r²SCAN+rVV10 run on triclinic C3H4ON2S (space group P-1, No. 2) finished: energy separation between the two highest valence bands = 0.08 eV